First-principles data

HSE06 run on tetragonal In2Ga2Sb3As (P4mm) (remark: doubtful: the cell and its end members may not have kept one structure) finished: E_mix (ref. InGaSb2 and InGaAs2, both P4/nmm) = 12.16 meV per atom